trigonal BaSr2Te3 (P-3m1) was studied in r²SCAN-L, where its unit-cell volume (Z = 1) equals 235.7 Å³.
Within r²SCAN+rVV10, hexagonal Cu3SF (P-62c) is found to have a unit cell volume of 140.8 Å³, a number of formula units Z of 2 and a volume per atom of 14.08 Å³.
cubic Ba4Se3S (Pm-3m) was studied in LAK, where its unit cell volume equals 295.1 Å³ and its number of formula units Z equals 1.
NbWMo2 (Fm-3m) was studied in GGA-PBEsol, where its unit cell volume equals 253.8 Å³ and its number of atoms in the cell equals 16.
orthorhombic Ga3AlP3N (Pmm2) was studied in r²SCAN, where its unit cell volume equals 139.9 Å³ and its number of atoms in the cell equals 8.
hexagonal BP (P-6m2) was studied in DFT-LDA, where its unit-cell volume (4 atoms) equals 61.92 Å³.
Within r²SCAN+rVV10, trigonal CsBa6HfRu4O18 (P-3m1) is found to have a unit-cell volume of 477.3 Å³ and a number of atoms in the cell of 30.
monoclinic Nd2Os3B5 (C2) was studied in r²SCAN, where its volume of the unit cell equals 285.4 Å³ and its number of atoms in the cell equals 20.
tetragonal K2UO4 (I4/mmm) was studied in r²SCAN, where its volume of the conventional unit cell (Z = 2) equals 248.6 Å³.
Within r²SCAN+D3(BJ), SbSBr (P3m1) is found to have a cell volume (Z = 1) of 84.19 Å³.
Within r²SCAN, Bi2Ti4O11 (C2/m) is found to have a cell volume V (34 atoms) of 414.8 Å³ and a volume per atom of 12.20 Å³.
Within r²SCAN, trigonal Cs2Pd9Pt4Rh2Te30 (P-31m) is found to have a volume of the conventional unit cell of 1279 Å³ and a number of formula units Z of 1.
trigonal GaGeS3 (P-31m) was studied in HSE06+D3, where its volume of the unit cell equals 209.5 Å³ and its number of formula units Z equals 2.
orthorhombic YSbSe3 (Immm) was studied in MACE-MPA-0 (machine-learned potential) (remark: doubtful: it relaxed to a cell whose proportions differ from the given one's by over 8%), where its conventional cell volume (20 atoms) equals 588.7 Å³ and its volume per atom equals 29.44 Å³.
Within optB86b-vdW, face-centered cubic Hf is found to have a unit cell volume (4 atoms) of 87.49 Å³ and a volume per atom of 21.87 Å³.
triclinic LuSeO3F (P-1) was studied in GGA-PBEsol, where its unit cell volume equals 184.0 Å³ and its number of atoms in the cell equals 12.
Fe4SeTe3 (Amm2) was studied in PBE+D3(BJ), where its volume of the unit cell equals 314.9 Å³, its number of formula units Z equals 2 and its volume per atom equals 19.68 Å³.
Within GGA-PBEsol, rhombohedral Fe3Cu4 (R3) is found to have a conventional cell volume (hexagonal axes) of 235.3 Å³ and a number of formula units Z of 3.
Within r²SCAN, cubic Ca6Y2O (Fm-3m) is found to have a cell volume (36 atoms) of 1210 Å³.
orthorhombic BaSrCu2S3 (P212121) was studied in r²SCAN, where its unit cell volume (Z = 4) equals 633.9 Å³.
Within r²SCAN, orthorhombic NbCo4B2 (Cmmm) is found to have a volume of the unit cell of 139.2 Å³ and a number of atoms in the cell of 14.
orthorhombic WSiB (Pnma) was studied in r²SCAN, where its unit cell volume equals 142.4 Å³ and its number of atoms in the cell equals 12.
tetragonal CdNiSnSe4 (I-4) was studied in MACE-MPA-0 (machine-learned potential) (remark: not the ground state), where its unit cell volume equals 372.4 Å³ and its number of atoms in the cell equals 14.
monoclinic SrTa2O6 (C2/m) was studied in BEEF-vdW, where its cell volume V equals 275.0 Å³ and its number of formula units Z equals 2.
orthorhombic LuNi (Pnma) was studied in r²SCANh, where its conventional cell volume (8 atoms) equals 147.8 Å³.
monoclinic Ba2PdPH (P21/m) was studied in r²SCAN, where its volume of the unit cell equals 255.7 Å³ and its number of formula units Z equals 2.
Within rVV10, monoclinic HfSn2S5Se (Cm) is found to have a volume of the conventional unit cell of 435.0 Å³, a number of atoms in the cell of 18 and a volume per atom of 24.17 Å³.
cubic CaLaSn6 (Fm-3m) was studied in r²SCAN, where its volume of the unit cell equals 873.6 Å³ and its number of atoms in the cell equals 32.
Within HSE, orthorhombic BaCu4As2 (Cmmm) is found to have a volume of the conventional unit cell (Z = 2) of 264.3 Å³.
Within GGA-PBE, orthorhombic Nb6SiB3 (Amm2) is found to have a volume of the unit cell (Z = 2) of 271.4 Å³.
Within r²SCAN, orthorhombic Y2Ru5Zn5 (Pmmm) is found to have a cell volume (12 atoms) of 197.8 Å³.
tetragonal MgSnO2 (P4/nmm) was studied in rev-vdW-DF2, where its unit-cell volume equals 139.3 Å³, its number of atoms in the cell equals 8 and its volume per atom equals 17.41 Å³.